DFT results

Li8Bi2Po [Immm] / r2SCAN+SOC / magnitude of the valence-band spin splitting 0.00 meV / valence-band spin-splitting coefficient α 0.00 eV Å / conduction band spin-splitting energy 0.00 meV / linear spin-splitting coefficient of the conduction band 0.00 eV Å
AcInO3 [Pnma] / r2SCAN+SOC / magnitude of the valence-band spin splitting 0.00 meV / valence-band spin-splitting coefficient α 0.00 eV Å / conduction band spin-splitting energy 0.00 meV / linear spin-splitting coefficient of the conduction band 0.00 eV Å
C24H28N2 [P-1] / r2SCAN+SOC / magnitude of the valence-band spin splitting 0.00 meV / valence-band spin-splitting coefficient α 0.00 eV Å / conduction band spin-splitting energy 0.00 meV / linear spin-splitting coefficient of the conduction band 0.00 eV Å
K2B4O5(OH)4·H2O [P-1] / r2SCAN+SOC / magnitude of the valence-band spin splitting 0.00 meV / valence-band spin-splitting coefficient α 0.00 eV Å / conduction band spin-splitting energy 0.00 meV / linear spin-splitting coefficient of the conduction band 0.00 eV Å